First-principles data

We ran PET-OMat-S (machine-learned potential) on Sc3GaN4 in P21/m and found that its volume of the unit cell is 178.2 Å³, its number of formula units Z is 2 and its volume per atom is 11.13 Å³. When B₅P₂AsBiSb in P1, no. 1 is calculated with PET-OMat-S (machine-learned potential), the volume of the unit cell is 149.2 Å³, the number of formula units Z is 1 and the volume per atom is 14.93 Å³. We ran SevenNet-l3i5 (machine-learned potential) on BeLiVO₄ in I4̄, no. 82 and found that its volume of the unit cell is 163.1 Å³ and its number of formula units Z is 2. When VGeP in I4mm, no. 107 is calculated with PET-OMAD-S (machine-learned potential), the volume of the unit cell is 78.77 Å³ and the number of atoms in the cell is 6.